The point defect K_Ba in BaN2Zr in P4/nmm was studied in r2SCAN with HSE06 band edges, where its transition level above valence band (0/-1) equals 0.01 eV and its transition level below conduction band (0/-1) equals 2.06 eV.

Within HSE06 hybrid DFT, the point defect C_i in 3C-CSi in F-43m is found to have a transition level above valence band (+2/+1) of 1.05 eV and a transition level below conduction band (+2/+1) of 1.18 eV.

The point defect W_Nb in Ba6Nb4O18Sn in R-3m (Wyckoff position 6c at (0, 0, 0.45)) was studied in HSE06 hybrid DFT (remark: further charges may be stable), where its transition level above valence band (+1/0) equals 3.98 eV and its transition level below conduction band (+1/0) equals 0.79 eV.

Within HSE06 hybrid DFT, the point defect Vac_N in GaNO2Zn2 in Cmc2_1 is found to have a transition level above valence band (+3/+1) of 0.67 eV and a transition level below conduction band (+3/+1) of 1.97 eV.

The point defect Cl_O in K2NiF4-type Ca2O4Si (Wyckoff position 4e at (0, 0, 0.16)) was studied in HSE06 hybrid DFT, where its transition level above valence band (+1/0) equals 6.09 eV and its transition level below conduction band (+1/0) equals 0.04 eV.

Within HSE06 hybrid DFT, the point defect Vac_O in Ba2NdO6Sb in R-3 (remark: further charges may be stable; 4f levels left out) is found to have a transition level above valence band (+2/0) of 2.89 eV and a transition level below conduction band (+2/0) of 2.84 eV.

The point defect H_i in P10Si7Sr in P1 was studied in DD-RSH-CAM, where its transition level above valence band (+1/0) equals 1.34 eV and its transition level below conduction band (+1/0) equals 0.02 eV.

Within HSE06 hybrid DFT, the point defect Mg_Cu in CuInMg2S4 in I-42m (remark: further charges may be stable) is found to have a transition level above valence band (+1/0) of 2.35 eV and a transition level below conduction band (+1/0) of 0.05 eV.

Within DD-RSH-CAM, S vacancy in Al4(P2S6)3 in C2 (site 4c at 0.08 0.02 0.76) is found to have a transition level above valence band (+2/+1) of 0.18 eV, a transition level below conduction band (+2/+1) of 3.52 eV, a transition level above valence band (+1/0) of 0.62 eV and a transition level below conduction band (+1/0) of 3.09 eV.

The point defect Ge_Y in CuGeS7Y3 in P6_3 was studied in r2SCAN with HSE06 band edges, where its transition level above valence band (0/-1) equals 0.63 eV and its transition level below conduction band (0/-1) equals 2.23 eV.

Within r2SCAN meta-GGA, a Zn_Ga-As_Ga pair in AsGa is found to have a transition level above valence band (+1/0) of 0.47 eV and a transition level above valence band (0/-1) of 0.86 eV.

The point defect Vac_Ca in diopside-type CaGe2MgO6 was studied in r2SCAN with HSE06 band edges, where its transition level above valence band (-1/-2) equals 2.11 eV and its transition level below conduction band (-1/-2) equals 3.06 eV.

Within DD-RSH-CAM, the point defect H_i in BaO5Si2 in C2/c is found to have a transition level above valence band (+1/-1) of 6.40 eV and a transition level below conduction band (+1/-1) of 2.73 eV.

A S_O-S_O pair in β-Ga2O3 was studied in HSE06 hybrid DFT, where its transition level above valence band (+2/0) equals 2.11 eV and its transition level below conduction band (+2/0) equals 2.07 eV.

Within r2SCAN with HSE06 band edges, the point defect Mo_i in CN4Si2 in Aea2 is found to have a transition level above valence band (0/-1) of 3.73 eV, a transition level below conduction band (0/-1) of 2.04 eV, a transition level above valence band (-3/-4) of 5.52 eV and a transition level below conduction band (-3/-4) of 0.26 eV.

A H_i-Ga_Al pair in theta-Al2O3 was studied in HSE06 hybrid DFT, where its transition level above valence band (+1/-1) equals 4.33 eV and its transition level below conduction band (+1/-1) equals 2.24 eV.

The point defect In_N in InMg2N4P in Pmn2_1 (Wyckoff 4b, (x, y, z) = (0.21, 0.82, 0.1)) was studied in DD-RSH-CAM (remark: further charges may be stable), where its transition level above valence band (+1/0) equals 2.89 eV, its transition level below conduction band (+1/0) equals 1.01 eV, its transition level above valence band (0/-1) equals 3.61 eV and its transition level below conduction band (0/-1) equals 0.30 eV.

The point defect Zn_S in MgS3Zn2 in Imm2 (Wyckoff position 4d (0, 0.17, 0.26)) was studied in HSE06 hybrid DFT (remark: further charges may be stable), where its transition level above valence band (+2/+1) equals 1.97 eV, its transition level below conduction band (+2/+1) equals 1.72 eV, its transition level above valence band (+1/0) equals 2.15 eV, its transition level below conduction band (+1/0) equals 1.54 eV, its transition level above valence band (0/-1) equals 3.32 eV and its transition level below conduction band (0/-1) equals 0.38 eV.

Within r2SCAN with HSE06 band edges, F on Se's site in Cu2MgSnSe4 in I-4 (remark: further charges may be stable) is found to have a transition level above valence band (+1/-1) of 0.69 eV and a transition level below conduction band (+1/-1) of 0.28 eV.

Within HSE06 hybrid DFT, a Vac_N-Vac_B pair in hexagonal BN (remark: the host may rearrange around v_B–v_N(+2); the host may rearrange around v_B–v_N(+1)) is found to have a transition level above valence band (+2/+1) of 0.20 eV and a transition level below conduction band (+2/+1) of 5.35 eV.

The point defect H_i in fluoborite (BF3Mg3O3) was studied in HSE06 hybrid DFT, where its transition level above valence band (+1/-1) equals 4.19 eV and its transition level below conduction band (+1/-1) equals 3.40 eV.

Within HSE06 hybrid DFT, the point defect N_Te in ordered ZnTe0.25Se0.75 in R3m is found to have a transition level above valence band (0/-1) of 0.08 eV and a transition level below conduction band (0/-1) of 1.44 eV.

Within HSE06 hybrid DFT, a native vanadium interstitial in IrO9V3 in C2/c is found to have a transition level above valence band (+2/+1) of 0.30 eV and a transition level below conduction band (+2/+1) of 1.37 eV.

Si on O's site in amorphous In2O3 (mean over sites) was studied in r2SCAN meta-GGA (remark: the same calculation in HSE06 failed its lab check; a learned potential made the glass; only 1 of 5 sites gave a value), where its transition level above valence band (+2/0) equals 1.95 eV.